{"compound": "Al3CuRu2", "space_group": "No. 51", "method": "r2SCAN+SOC", "volume of the conventional unit cell [Å³]": 158.2, "number of atoms in the cell": 12}
{"compound": "PtSi", "space_group": "No. 186", "method": "r2SCAN", "unit cell volume [Å³]": 77.16, "number of formula units Z": 2}
{"compound": "NbLi4KO5", "space_group": "No. 2", "method": "r2SCAN", "volume of the conventional unit cell (Z = 2) [Å³]": 238.5}
{"compound": "PtPdTi6", "space_group": "No. 200", "method": "optB86b-vdW", "cell volume (Z = 1) [Å³]": 126.0}
{"compound": "Zn4RuMn", "space_group": "No. 71", "method": "HSE06", "remark": "not the ground state", "cell volume [Å³]": 170.5, "number of formula units Z": 2}
{"compound": "Sb4Te2Se", "space_group": "No. 166", "method": "PBEsol", "unit cell volume (hexagonal axes) [Å³]": 623.9, "number of formula units Z": 3}
{"compound": "Nb2CdMgS7", "space_group": "No. 5", "method": "PET-OMat-S (machine-learned potential)", "unit cell volume [Å³]": 571.5, "number of formula units Z": 2}
{"compound": "Ag3BaGe2", "space_group": "No. 191", "method": "r2SCAN", "volume of the conventional unit cell [Å³]": 135.2, "number of atoms in the cell": 6, "volume per atom [Å³]": 22.54}